Simulation summary

We ran DFT-r2SCAN on Zn3NF3 in Pm-3m and found that its nearest-neighbour Zn–F distance is 2.12 angstrom and its nearest-neighbour Zn–N distance is 2.12 angstrom.

When Sc5S2 in C2/c is calculated with DFT-r2SCAN, the perceptual lightness L* is 73, the CIELAB a* is -1, the yellowness (b*) is 6 and the CIELAB chroma C* is 6.